CaPO3F·2H2O in P-1
functional: r2SCAN+rVV10
ratio of bulk modulus to shear modulus: 2.34
longitudinal sound velocity v_L: 5.47 km/s
v_t: 2.85 km/s
average sound speed v_avg: 3.19 km/s
characteristic Debye temperature Θ: 443 K
κ_L,min: 1.4 W m-1 K-1

BaPtSn2 in R-3m
functional: GAM
lowest optical phonon frequency at Γ (imaginary shown as negative): 48.23 1/cm

ScHfInAl in P4mm
functional: r2SCAN
absorption cross section per unit volume of a small sphere in water from 400 to 700 nm: 15 μm²/μm³
absorption cross section per unit volume of a small sphere in water from 700 to 1350 nm: 6.3 μm²/μm³

1L-SnO/1L-InSe
functional: HSE06 with r2SCAN's spin-orbit shift
calculated bandgap of InSe: 2.39 eV
calculated bandgap of SnO: 3.96 eV

CaY2BiO6 in R3
functional: r2SCAN
shear modulus of elasticity: 53.3 GPa
Young's modulus of elasticity: 139 GPa
Poisson's ratio (μ): 0.31
ρ: 5.84 g cm⁻³
incompressibility K: 117 GPa
universal anisotropic index: 0.19

C4H5LiO6 in P21
functional: r2SCAN+rVV10
shear modulus of elasticity: 12.7 GPa
Young's modulus of elasticity: 33.1 GPa
Poisson's ratio (μ): 0.30
ρ: 1.78 g cm⁻³
incompressibility K: 26.1 GPa
universal anisotropic index: 2.9

In2Te in Cmcm, neutral In vacancy defect (Vac(In)), In-rich chemical potential, lattice site 4c, frac. coords. [0, 0.34, 0.25]
functional: r2SCAN+rVV10
defect formation energy (no ionic relaxation): 0.65 eV

InMgSb in R3m, biaxial ε_∥ = -2.4%, (0001) plane
functional: PBEsol
density of electronic states g(E) within roughly 0.2 eV on either side of the Fermi level: 0.334 states/eV per atom
E(ε) − E(0): 5.188 meV per atom
average in-plane stress (σ_xx + σ_yy)/2 (tensile > 0): -1.379 GPa

CuAu5Si in P4/mmm
functional: r2SCAN
E_form: 0.02 eV atom⁻¹

MgHgSi2As4 in I-4
functional: r2SCAN + spin-orbit coupling
remark: The undoped crystal's own electrons and holes change the coefficient by 10 μV/K or more up to 10¹⁸ per cm³ at 900 K, and the second set's often at heavier doping and lower temperature too. Those values hang on the gap, and on giving electrons and holes the same relaxation time. r2SCAN usually makes a gap too narrow. HSE06 gives these bands a gap of 1.46 eV
undoped Seebeck coefficient α at 600 K (scattering rate ∝ DOS): -890 uV/K
undoped Seebeck coefficient α at 900 K (scattering rate ∝ DOS): -585 uV/K

Co4NiRh2Pt2 in C2/m
functional: r2SCAN + spin-orbit coupling
upper bound on (BH)_max: 276 kJ/m³
spin magnetisation: 1.18 T

LaMnInTe3 in Cmcm
functional: r2SCAN+rVV10 shifted to the HSE06 gap
refractive index n_a at 589 nm: 4.01
n_b(589 nm): 3.63
refractive index along the c axis at 589 nm: 3.79

cubic BaSnO3, hole transport
functional: r2SCAN + spin-orbit coupling
900 K Seebeck coefficient when doped to 1e+18 carriers per cubic centimeter: 853 uV/K
900 K Seebeck coefficient when doped to 1e+19 carriers per cubic centimeter: 656 uV/K
900 K Seebeck coefficient when doped to 1e+20 carriers per cubic centimeter: 457 uV/K
900 K Seebeck coefficient when doped to 1e+21 carriers per cubic centimeter: 261 uV/K

Sc2Ni4Ga3 in Cmce
functional: r2SCAN
EFG V_zz (Sc): 2.54 ×10²¹ V/m²
η of the EFG at Sc: 0.14
size of the Sc NMR quadrupolar coupling C_Q: 13.5 MHz
Sc NQR frequency ν_NQR (highest line): 2.89 MHz

Zn3Ta2O8 in C2/c, T = 300 K
functional: r2SCAN
phonon thermal conductivity (κ_ph): 5.6 W m-1 K-1
lattice thermal conductivity without isotope scattering: 5.6 W m-1 K-1
lattice thermal conductivity of a polycrystal with 100 nm grains: 3.0 W m-1 K-1
thermal diffusivity of the lattice: 2.2 mm²/s
volumetric heat capacity at constant volume: 2.59 MJ/(m³ K)
anharmonic phonon linewidth as a percentage of phonon frequency (weighted by heat capacity): 2.1

Ba2ZnSbAs in P21/m, T = 300 K
functional: r2SCAN+rVV10
percentage ratio of third-order to harmonic forces under classical thermal sampling: 22
percent 4-phonon contribution to τ⁻¹ of heat-carrying phonons: 11
coherences' conductivity κ_C as a percentage of total lattice thermal conductivity: 7

Rb4Ac3InO8 in R-3m
functional: r2SCAN
nearest-neighbour In–O distance: 2.35 Å
nearest-neighbour Ac–O distance: 2.49 Å
nearest-neighbour Rb–O distance: 2.94 Å

β-Ga2O3, C–vacancy defect pair (C(O)–Vac(O))
functional: PBE0
remark: the host may rearrange around C_O–v_O(+4); the host may rearrange around C_O(+2)
pair binding energy for (C(O)-Vac(O))^4+ from C(O)^2+ + Vac(O)^2+ (> 0 is attractive): -0.61 eV

AcCo4O8 in C2/m
functional: r2SCAN+U shifted to the HSE06 gap
calculated blueshift of the absorption onset from the bandgap: 0.32 eV
direct-transition absorption onset at α = 10 × 10⁴ cm⁻¹: 2.72 eV
direct absorption coefficient at 589 nm: 0.00 per μm
ideal PCE at 0.5 μm absorber thickness (direct transitions only): 9.4 %

EuPdSn in Pnma
functional: r2SCAN
C44: 31.6 GPa
C55: 19.7 GPa
C66: 24.9 GPa

LiAgPu2Se4 in P2/m
functional: HSE06
calculated band gap: 1.64 eV

Y2Fe2Si2B in C2/m
functional: r2SCAN
EFG V_zz (Y): 1.23 ×10²¹ V/m²
η of the EFG at Y: 0.15
EFG V_zz (Fe): 3.46 ×10²¹ V/m²
η of the EFG at Fe: 0.76
EFG V_zz (Si): 4.49 ×10²¹ V/m²
η of the EFG at Si: 0.78

(NH4)2ReF6 in P-3m1
functional: r2SCAN+rVV10
energy above hull (E_hull): 0.0 meV per atom
E_coh per atom: 3.87 eV atom⁻¹
ρ: 3.95 g cm⁻³
formation enthalpy with spin-orbit coupling: -1.416 eV atom⁻¹

CaF2 in Pnma
functional: SCAN
remark: doubtful: it includes the strain energy of another functional's geometry
E_form: -4.24 eV atom⁻¹
measured: CaF2 (Fm-3m): formation enthalpy -1219.6 kJ/mol